Simulation summary

Crystal, Space group, System, Method, Result
CrMn2Co, No. 225, biaxially strained by +2.4% in the (110) plane, r2SCAN, D(E) averaged from about 0.2 eV below to about 0.2 eV above EF 1.140 states/eV per atom; ⟨vF⟩ 1.830 10⁵ m/s; spin polarisation near the Fermi level 59.74 %; largest local spin magnetic moment μ_spin 3.421 μB; orbital part of the moment on the most strongly magnetic element 0.011 μB; E_strained − E_unstrained 2.420 meV per atom
Na8As2Te, No. 71, -, r2SCAN+rVV10, VB1–VB2 splitting 0.17 eV